SrCu4As2 (space group R-3m), species: O2 by r2SCAN → energy liberated on incorporation of O2 6.01 eV per molecule, gravimetric O2 uptake in the first step 1.6 %
La6MgIn (space group Fm-3m), species: O2 by r2SCAN → energy liberated on incorporation of O2 12.82 eV per molecule, gravimetric O2 uptake in the first step 1.6 %